Computed values

crystal	space group	method	result
ZnTi2O10P2	Fdd2	r2SCAN	electron mass parallel to the c-axis 7.1 m₀; electron effective mass along a 7.4 m₀
distorted infinite-layer FeCaO2	-	r2SCAN+U	ab-plane effective electron mass 0.73 m₀; electron mass parallel to the c-axis 0.37 m₀
K5CuO2S	P4/mmm	r2SCAN+rVV10	ab-plane effective electron mass 1.2 m₀; electron mass parallel to the c-axis 1.6 m₀
Gd2InSbO7	Imma	r2SCAN	conduction-band effective mass along b 0.38 m₀; electron mass parallel to the c-axis 0.39 m₀; electron effective mass along a 0.40 m₀
ZrLaO2N	Pnma	r2SCAN	conduction-band effective mass along b 0.38 m₀; electron mass parallel to the c-axis 0.89 m₀; electron effective mass along a 0.93 m₀
C20H20N4	P-1	r2SCAN+rVV10	effective electron mass at 11° to the a direction 1.7 m₀; me* at 24° from the (010) plane normal 7.0 m₀; effective electron mass at 21° to the ab-plane normal 16 m₀
C12H12B2F4N4O	P2_1	r2SCAN+rVV10	conduction-band effective mass along b 4.2 m₀
SnK6Br8	R-3	r2SCAN+rVV10	ab-plane effective electron mass 2.3 m₀; electron mass parallel to the c-axis 2.2 m₀
AgIrF6	I-4m2	r2SCAN	ab-plane effective electron mass 43 m₀; electron mass parallel to the c-axis 7.7 m₀
W3ZrTl2O12	C2	r2SCAN	effective electron mass at 19° to the ab-plane normal 1.9 m₀; conduction-band effective mass along b 2.0 m₀; effective electron mass at 19° to the a direction 37 m₀
CrAgF4	Cmmm	r2SCAN+U	electron effective mass along a 0.88 m₀; electron mass parallel to the c-axis 1.6 m₀; conduction-band effective mass along b 1.6 m₀
C17H13NO2	P2_1	r2SCAN+rVV10	effective electron mass at 3° to the a direction 1.8 m₀; conduction-band effective mass along b 2.6 m₀; effective electron mass at 3° to the ab-plane normal 12 m₀
V2CrO6	C2	r2SCAN+U	effective electron mass at 15° to the a direction 2.2 m₀; effective electron mass at 15° to the ab-plane normal 4.4 m₀; conduction-band effective mass along b 5.1 m₀
Np3ScRb4S8	R-3m	r2SCAN+rVV10	ab-plane effective electron mass 0.47 m₀; electron mass parallel to the c-axis 0.90 m₀
SnSr2S3F2	Pnma	r2SCAN	electron effective mass along a 0.68 m₀; electron mass parallel to the c-axis 0.79 m₀; conduction-band effective mass along b 1.5 m₀
Sr6CuRu2O12	C2/m	r2SCAN	conduction-band effective mass along b 22 m₀; electron effective mass along a direction 24° from [101] 37 m₀
Ba2SrPoO6	R-3	r2SCAN	ab-plane effective electron mass 0.68 m₀; electron mass parallel to the c-axis 0.62 m₀
C20H36Sn2	P-1	r2SCAN+rVV10	electron effective mass along a direction 9° from [1−11] 0.56 m₀; electron effective mass along a direction 26° from [1−1−1] 0.96 m₀; electron effective mass along a direction 6° from [110] 1.2 m₀
NbHTeSe	R3m	r2SCAN+rVV10	ab-plane effective electron mass 0.57 m₀; electron mass parallel to the c-axis 0.51 m₀
Nb4Y5La7O28	Pm	r2SCAN	conduction-band effective mass along b 0.99 m₀; electron effective mass at 4° from the normal to the bc plane 1.9 m₀; electron effective mass at 4° from the c axis 8.1 m₀
MoO2H	P2_1/m	r2SCAN+U+rVV10	conduction-band effective mass along b 0.68 m₀; effective electron mass at 6° to the ab-plane normal 2.7 m₀; effective electron mass at 6° to the a direction 7.1 m₀
Zr2SrBa2O7	I4/mmm	r2SCAN	ab-plane effective electron mass 0.38 m₀
Rb2PbO6H6	R-3	r2SCAN	ab-plane effective electron mass 0.56 m₀; electron mass parallel to the c-axis 0.48 m₀
NaK2RbH4	Cmcm	r2SCAN	electron effective mass along a 0.56 m₀; electron mass parallel to the c-axis 0.68 m₀; conduction-band effective mass along b 1.2 m₀
ErDyO2Br2	P4mm	r2SCAN+rVV10	ab-plane effective electron mass 0.45 m₀; electron mass parallel to the c-axis 1.1 m₀
ScCuSrTe2Se	Cmcm	r2SCAN+rVV10	electron effective mass along a 0.34 m₀; conduction-band effective mass along b 0.73 m₀; electron mass parallel to the c-axis 1.0 m₀
PdCs2TeO6	P-3m1	r2SCAN	ab-plane effective electron mass 16 m₀; electron mass parallel to the c-axis 2.5 m₀
Ho2Si4CN6	P21/c	r2SCAN	effective electron mass at 13° to the a direction 1.0 m₀; conduction-band effective mass along b 2.0 m₀; effective electron mass at 13° to the ab-plane normal 3.2 m₀
KCdSbBr6	P312	r2SCAN+rVV10	ab-plane effective electron mass 1.2 m₀; electron mass parallel to the c-axis 0.86 m₀
Cm2WN4	Fddd	r2SCAN	electron effective mass along a 0.28 m₀; conduction-band effective mass along b 0.47 m₀; electron mass parallel to the c-axis 0.56 m₀
AcBaAsTe	R3m	r2SCAN+rVV10	ab-plane effective electron mass 0.35 m₀; electron mass parallel to the c-axis 0.36 m₀
Ni5Se6O16H2Cl4	C2/c	r2SCAN+U	effective electron mass at 19° to the ab-plane normal 3.9 m₀; conduction-band effective mass along b 5.7 m₀; effective electron mass at 19° to the a direction 18 m₀